Task: estimate the r2SCAN+U+rVV10 result for Li2MnI5 [Cm].
Answer: mean net atomic charge of Li from Bader analysis 0.90 e, mean net atomic charge of Mn from Bader analysis 1.18 e and mean net atomic charge of I from Bader analysis -0.60 e

Q: What does DFT (r2SCAN) give for Sr4CoNi3Ga8 [No. 8]?
A: The E_form is -0.44 eV/atom.

Task: estimate the DFT (r2SCAN) result for Ca2MgIr2 [No. 71].
Answer: closest Ir–Ir contact distance 2.52 Å, Mg–Ir nearest-neighbor distance 2.66 Å and Ca–Ir nearest-neighbor distance 3.06 Å

Task: estimate the r2SCAN+SOC result for FeNi2RhN [No. 123].
Answer: magnetization due to electron spin 1.10 T